DFT results

With HSE, we obtain for rhombohedral CrCoH6 (R-3, #148) a lowest photon energy hν with α ≥ 10 μm⁻¹ of 1.664 eV, a reflectance (589 nm) of 36.38 %, a RI at 589 nm of 3.754, an extinction coefficient κ (λ = 589 nm) of 1.001, a RI at 193 nm of 1.946 and an extinction coefficient κ (λ = 193 nm) of 1.467.
Calculations on orthorhombic TeSeO4 (Ima2, #46) with GGA-PBEsol yield a lowest photon energy hν with α ≥ 10 μm⁻¹ of 2.920 eV, a reflectance (589 nm) of 18.48 %, a RI at 589 nm of 2.508, an extinction coefficient κ (λ = 589 nm) of 0.000, a RI at 193 nm of 1.955 and an extinction coefficient κ (λ = 193 nm) of 1.362.
With BEEF-vdW, we obtain for orthorhombic MoLaN3 (Ama2, #40) a lowest photon energy hν with α ≥ 10 μm⁻¹ of 2.010 eV, a reflectance (589 nm) of 33.18 %, a RI at 589 nm of 3.588, an extinction coefficient κ (λ = 589 nm) of 0.656, a RI at 193 nm of 2.026 and an extinction coefficient κ (λ = 193 nm) of 1.848.
With TPSSh, we obtain for tetragonal TeO3 (P-421c, #114) a lowest photon energy hν with α ≥ 10 μm⁻¹ of 2.487 eV, a reflectance (589 nm) of 19.14 %, a RI at 589 nm of 2.522, an extinction coefficient κ (λ = 589 nm) of 0.267, a RI at 193 nm of 1.942 and an extinction coefficient κ (λ = 193 nm) of 0.597.